1. magnesium zinc germanide (MgZnGe) in P63/mmc: PBEsol cell volume (6 atoms) 109.2 Å³, volume per atom 18.19 Å³
2. Ag1 Cl6 Ge1 Tl1 in P312: r2SCAN volume of the unit cell 261.3 Å³, number of atoms in the cell 9
3. CoPa4O10 in I4/m: r2SCAN+U unit-cell volume (Z = 2) 385.5 Å³, volume per atom 12.85 Å³
4. Ti6N6TeS2 in P-31m: HSE06 volume of the conventional unit cell (15 atoms) 189.7 Å³, volume per atom 12.65 Å³